Computed values

PET-OMAD-S (machine-learned potential) run on hexagonal B2 Mo1 in P63/mmc finished: cell volume V = 55.87 Å³, number of formula units Z = 2, volume per atom = 9.312 Å³
r2SCAN+rVV10 run on Tl2Cd2ZnS4 in Ibam finished: cell volume V (Z = 4) = 887.0 Å³, volume per atom = 24.64 Å³
r2SCAN meta-GGA run on tetragonal Ga3 Pd1 Pt4 Sr2 in P-4m2 finished: unit-cell volume (Z = 1) = 195.0 Å³
r2SCAN meta-GGA run on tetragonal Ca2 Ga1 Ge2 in P4/mbm finished: conventional cell volume = 224.9 Å³, number of formula units Z = 2
MACE-MPA-0 (machine-learned potential) run on trigonal Cu3 O1 Rb1 Se1 in P3m1 finished: conventional cell volume (6 atoms) = 143.0 Å³
r2SCAN meta-GGA run on Y6NiRu5 in Cmmm finished: cell volume V = 467.3 Å³, number of atoms in the cell = 24
DFT (PBE) run on Sc2Be17 in R-3m finished: volume of the unit cell (hexagonal axes, 57 atoms) = 536.4 Å³
r2SCAN meta-GGA run on orthorhombic La1 N1 O2 Zr1 in I212121 finished: conventional cell volume = 283.4 Å³, number of formula units Z = 4, volume per atom = 14.17 Å³
revPBE+D3 run on Zr2InC MAX phase finished: conventional cell volume = 141.9 Å³, number of atoms in the cell = 8
r2SCAN+D3(BJ) run on hexagonal He in P63/mmc (remark: doubtful: two programs disagree under rVV10) finished: unit cell volume = 91.89 Å³, number of atoms in the cell = 2
DFT (PBE) run on α-CdSO4 in Pmn21 finished: unit cell volume (Z = 2) = 156.9 Å³
PBE+D3(BJ) run on FeOCl-type TiNI finished: unit-cell volume = 122.6 Å³, number of atoms in the cell = 6
DFT (PBE) run on tetragonal Al3 Cu1 La1 in I4mm finished: volume of the conventional unit cell (10 atoms) = 198.0 Å³
r2SCAN meta-GGA run on InAlPSb in P3m1 finished: cell volume V (4 atoms) = 110.0 Å³, volume per atom = 27.50 Å³
DFT (PBEsol) run on cubic Ag1 Bi1 Cs1 I6 K1 in F-43m finished: unit cell volume (40 atoms) = 1691 Å³
PET-MAD-S 1.6 (machine-learned potential) run on orthorhombic As1 Ga2 In1 P2 in Imm2 finished: unit cell volume = 273.7 Å³, number of formula units Z = 2
r2SCAN+rVV10 run on rhombohedral Hg2 Se6 Ta3 in R3m finished: volume of the conventional unit cell (hexagonal axes) = 763.0 Å³, number of atoms in the cell = 33
DFT-LDA run on rhombohedral Al1 P2 Sb1 in R3m finished: volume of the conventional unit cell (hexagonal axes) = 298.2 Å³, number of formula units Z = 3, volume per atom = 24.85 Å³
DFT (PBEsol) run on orthorhombic Mg1 O3 Zn2 in Immm finished: unit cell volume = 115.1 Å³, number of atoms in the cell = 12, volume per atom = 9.594 Å³
r2SCAN meta-GGA run on tetragonal Cu1 Nb2 Sn1 in P4/mmm finished: conventional cell volume (4 atoms) = 68.60 Å³
r2SCAN meta-GGA run on Rb3AgTe2 in R-3c finished: unit cell volume (hexagonal axes) = 1701 Å³, number of formula units Z = 6, volume per atom = 47.25 Å³
DFT-LDA run on orthorhombic C1 Sc2 in Pnnm finished: unit-cell volume = 95.92 Å³, number of formula units Z = 2, volume per atom = 15.99 Å³
DFT (PBEsol) run on FeCo2Pd in P4/mmm finished: unit cell volume (4 atoms) = 47.20 Å³, volume per atom = 11.80 Å³
revTPSS run on calcite-type ScBO3 finished: unit-cell volume (hexagonal axes, 30 atoms) = 306.1 Å³